L12 Pd₃Ti | DFT-PBE | cell volume (4 atoms): 60.39 Å³
orthorhombic SnGeSi₂O₈ (space group Immm) | DFT-PBEsol | conventional cell volume: 224.2 Å³ | number of formula units Z: 2 | volume per atom: 9.340 Å³
Hg8Te3Se2S3 (space group P4mm) | DFT-PBE | cell volume V (16 atoms): 578.2 Å³
rhombohedral ReNa₂Cl₆ (space group R-3) | r2SCAN+rVV10 | unit cell volume (hexagonal axes, Z = 3): 648.5 Å³ | volume per atom: 24.02 Å³
trigonal WHfSi₂C₄ (space group P3m1) | r2SCAN+SOC | unit cell volume (8 atoms): 98.03 Å³
monoclinic SnPdCu₄ (space group C2) | DFT-HSE06 | unit cell volume: 168.8 Å³ | number of atoms in the cell: 12 | volume per atom: 14.06 Å³
triclinic Al₁₁Tc₄ (space group P-1) | DFT-r2SCAN | cell volume: 224.2 Å³ | number of formula units Z: 1 | volume per atom: 14.95 Å³
orthorhombic W₂TeS₆O₃ (space group Cmmm) | DFT-PBEsol | cell volume V: 538.5 Å³ | number of formula units Z: 2 | volume per atom: 22.44 Å³